Task: estimate the RPA+ on HSE06's orbitals result for diffusion of interstitial antimony in ordered zinc-blende Si0.5Ge0.5 (q=-1) (remark: HSE06's own value at that k-point differs by 0.69 eV from that with the cell's usual sampling, so the defect's levels disperse or its state differs; The program warned of gap_may_close).
Answer: activation energy for migration in the (1 -1 -1) plane 0.92 eV

Task: estimate the HSE06 + spin-orbit coupling result for electrons in the conduction band of ZnSb2 (#14).
Answer: S (300 K, doping 1e+18 cm⁻³) -376 uV/K, S (300 K, doping 1e+19 cm⁻³) -219 uV/K, S (300 K, doping 1e+20 cm⁻³) -118 uV/K and S (300 K, doping 1e+21 cm⁻³) -28 uV/K

Task: estimate the r2SCAN result for Cu2TiO3 (#36).
Answer: phonon thermal conductivity κ_ph in the direction where it is highest, from the Boltzmann equation with r2SCAN at room temperature 2.31 W/m·K

Task: estimate the r2SCAN result for K2EuF6 (#71).
Answer: enthalpy of formation -3.15 eV per atom

Task: estimate the r2SCAN+rVV10 result for YS2Br2 (#2).
Answer: m*_DOS,h 20 m₀, effective valence band density of states (300 K) 2.2e+21 cm⁻³ and VB1–VB2 splitting 0.42 eV

Task: estimate the r2SCAN result for La2MnGa10 (I4/mmm).
Answer: Ga 4s orbital occupancy per atom 1.0, Ga 4s-band center vs. E_F (occupied states) -6.81 eV, Ga 4p orbital occupancy per atom 2.1 and Ga 4p-band center vs. E_F (occupied states) -3.67 eV

Q: What does r2SCAN+rVV10 give for the (001) surface of YNiO3 (Pnma) (5.1 Å film)?
A: The magnetic moment is 0.20 μB/atom.

Task: estimate the r2SCAN result for Sr2PdZn3 (#25).
Answer: real part ε_1 of the complex permittivity for 633 nm light -11 and ε″(633 nm) 8.1